{"formula": "TaIrSi", "sg": "Pnma, orthorhombic", "xc": "r²SCAN", "interband imaginary permittivity ε″ at 3 eV": 18, "interband imaginary permittivity ε″ at 5 eV": 9.6}
{"formula": "TiV3", "sg": "P4/nmm, tetragonal", "xc": "r²SCAN", "Ti 3d contribution to N(E_F) in states per eV per Ti atom": 1.03, "V 3d contribution to N(E_F) in states per eV per V atom": 0.98}
{"formula": "Pb5SnSe3Te3", "sg": "P3m1", "xc": "GFN1-xTB (tight binding)", "B_0 [GPa]": 98}
{"formula": "Y2AlCrO6", "sg": "P21/c", "xc": "r2SCAN+U", "E_hull [meV/atom]": 3, "ρ [g/cc]": 5.53}
{"formula": "Sr3Rh3Zn", "sg": "Cmcm, orthorhombic", "xc": "r²SCAN", "optical absorption per unit volume of a small spherical particle in water between 400 and 700 nm [μm²/μm³]": 19, "optical absorption per unit volume of a small spherical particle in water between 700 and 1350 nm [μm²/μm³]": 5.5}
{"formula": "Y2Cu2O5", "sg": "Pna21, orthorhombic", "xc": "r²SCAN", "magnetization M [Bohr magnetons per atom]": 0.00}
{"formula": "BaSrCrO4", "sg": "P21/m, monoclinic", "xc": "r2SCAN+U shifted to the HSE06 gap", "direct absorption edge (α = 1 μm⁻¹) [eV]": 3.63, "calculated absorption threshold measured from the band-gap energy [eV]": 0.10, "direct absorption edge (α = 10 μm⁻¹) [eV]": 3.81, "589 nm absorption coefficient due to k-conserving transitions [per μm]": 0.00, "ideal solar conversion efficiency of a 0.5 micron thick PV cell without phonon-assisted absorption [%]": 0.8}
{"formula": "Ti4Rh3Zn", "sg": "P4/mmm, tetragonal", "xc": "r²SCAN", "magnetization M [Bohr magnetons per atom]": 0.00}
{"formula": "ScTaO4", "sg": "Pnc2, orthorhombic", "xc": "r²SCAN", "Sc-site V_zz [×10²¹ V/m²]": -2.78, "scandium electric field gradient (EFG) asymmetry parameter": 0.25, "Sc quadrupolar coupling constant C_Q (absolute value) [MHz]": 14.8, "highest pure quadrupole resonance frequency of scandium [MHz]": 3.14, "Ta-site V_zz [×10²¹ V/m²]": -25.6, "tantalum electric field gradient (EFG) asymmetry parameter": 0.73}
{"formula": "Sr2LaFeRu2O9", "sg": "P-3m1", "xc": "PBEsol", "remark": "doubtful: the cell and its end members may not have kept one structure", "ΔH_mix relative to Sr2LaFe3O9 (P-3m1) and Sr2LaRu3O9 (P-3m1) [meV/atom]": -12.76}
{"formula": "HgB2GeO6", "sg": "R-3, rhombohedral", "xc": "PBEsol", "ΔH_f [eV atom⁻¹]": -1.81}
{"formula": "CsCoHfS3", "sg": "P21/m", "xc": "r²SCAN", "CBM effective mass [m_e]": 0.72}
{"formula": "ordered In0.25Ga0.75N", "sg": "Cm, monoclinic", "case": "Sn_In center, in equilibrium with the competing phases the host would decompose into", "xc": "r2SCAN with HSE06 band edges", "remark": "further charges may be stable", "formation energy with the Fermi level at midgap [eV]": -0.46}
{"formula": "HgFe(SCN)4", "sg": "I-4, tetragonal", "xc": "r²SCAN", "average on-site IFC (Hg) [N/m]": 67, "average on-site IFC (Fe) [N/m]": 201, "average on-site IFC (C) [N/m]": 760, "average on-site IFC (N) [N/m]": 631, "average on-site IFC (S) [N/m]": 219}
{"formula": "heazlewoodite-type Ni3Se2", "case": "(10-10) surface, film 8.6 angstroms in thickness", "xc": "r2SCAN+rVV10", "surface formation energy [J/m^2]": 1.20}
{"formula": "Ag2HgGeS4", "sg": "I-42m, tetragonal", "case": "v_Hg center", "xc": "r2SCAN with HSE06 band edges", "remark": "further charges may be stable", "(2+/0) CTL above the VBM [eV]": 0.17, "(2+/0) CTL below the CBM [eV]": 1.06, "(0/2-) CTL above the VBM [eV]": 0.46, "(0/2-) CTL below the CBM [eV]": 0.77}